Task: estimate the DFT-r2SCAN result for Ca4AuInN2 (Amm2, orthorhombic).
Answer: mean Bader charge (Ca) 1.39 e, mean Bader charge (Au) -1.11 e, mean Bader charge (In) -0.44 e and mean Bader charge (N) -2.00 e